{"formula": "zinc aluminate spinel", "xc": "LDA", "unit cell volume [Å³]": 514.5, "number of atoms in the cell": 56}
{"formula": "hexagonal Pt4GeSi", "sg": "#187", "xc": "r²SCAN", "unit cell volume [Å³]": 91.93, "number of atoms in the cell": 6, "volume per atom [Å³]": 15.32}
{"formula": "hexagonal Mo2GeC", "sg": "#194", "xc": "r²SCAN", "volume of the unit cell [Å³]": 105.1, "number of atoms in the cell": 8, "volume per atom [Å³]": 13.14}
{"formula": "tetragonal ZrTi2Ga2", "sg": "#127", "xc": "r²SCAN", "unit cell volume [Å³]": 174.6, "number of formula units Z": 2, "volume per atom [Å³]": 17.46}
{"formula": "NbPd2", "sg": "Immm", "xc": "r²SCAN", "unit cell volume (Z = 2) [Å³]": 93.48}
{"formula": "delafossite PdCoO2", "sg": "#166", "xc": "LDA", "unit-cell volume (hexagonal axes) [Å³]": 117.8, "number of atoms in the cell": 12}
{"formula": "cubic FePd6Pt", "sg": "#225", "xc": "r²SCAN", "unit cell volume (Z = 4) [Å³]": 471.0}
{"formula": "orthorhombic Bi2S2Se", "sg": "#71", "xc": "PBEsol", "cell volume [Å³]": 294.4, "number of formula units Z": 2, "volume per atom [Å³]": 29.45}
{"formula": "L12 VRh3", "xc": "PET-MAD-S 1.6 (machine-learned potential)", "volume of the unit cell [Å³]": 53.68, "number of atoms in the cell": 4}
{"formula": "monoclinic Rb3CrO(CO3)2", "sg": "#10", "xc": "r2SCAN+U", "unit-cell volume (Z = 1) [Å³]": 216.6}
{"formula": "tetragonal Ba2NiPdH5", "sg": "#107", "xc": "r²SCAN", "unit cell volume (18 atoms) [Å³]": 245.0}
{"formula": "orthorhombic Fe3Pd", "sg": "#59", "xc": "HSE06", "unit cell volume [Å³]": 109.0, "number of atoms in the cell": 8, "volume per atom [Å³]": 13.62}
{"formula": "tetragonal platinum tetrafluoride (PtF4)", "sg": "#109", "xc": "HSEsol", "unit-cell volume (Z = 4) [Å³]": 256.4}
{"formula": "trigonal GeSi5C6", "sg": "#156", "xc": "PBEsol", "volume of the unit cell (Z = 1) [Å³]": 127.1}
{"formula": "Rb2TeBr4I2", "sg": "C2/m", "xc": "PET-OMAD-S+D3(BJ) (machine-learned potential)", "unit cell volume (Z = 2) [Å³]": 616.2, "volume per atom [Å³]": 34.24}
{"formula": "tetragonal V2CrFe", "sg": "#123", "xc": "r²SCAN", "unit cell volume [Å³]": 50.68, "number of atoms in the cell": 4}